First-principles data

Compound; Symmetry; System; Method; Remark; Highest zone-center phonon frequency [cm-1]
Ta3NbRh4In2; Amm2; +1.6% biaxial strain in the (010) plane; DFT-PBEsol; without LO-TO splitting; 239